{"formula": "Ba3 Ge1 O4", "sg": "Pmn21", "xc": "a calculation of effective masses (r2SCAN on HSE06's structure, without spin-orbit coupling)", "energy separation between the CBM and the opposite-spin conduction band edge [eV]": 0.00, "energy separation to the next conduction band at the CBM [eV]": 0.00, "minimum splitting between the top two valence bands near the VBM [eV]": 0.00, "hole effective mass in the lightest direction [m_0]": 0.62, "highest hole effective mass in any crystal direction [m_0]": 1.64, "depth of the highest opposite-spin valence state below the valence band maximum [eV]": 0.00}